Formula & Space group & Theory & Result \\
\hline
molybdenum trioxide & Cmcm, No. 63 & rev-vdW-DF2 & unit cell volume 203.6 Å³; number of formula units Z 4 \\
LaNi2Si2 & P4/nmm, No. 129 & r2SCAN & unit cell volume 160.8 Å³; number of formula units Z 2; volume per atom 16.08 Å³ \\
monoclinic nickel diphosphide & - & PBEsol & unit cell volume 170.5 Å³; number of formula units Z 4; volume per atom 14.21 Å³ \\
ReS4Ti & P-6m2, No. 187 & vdW-DF & unit cell volume (Z = 1) 121.3 Å³ \\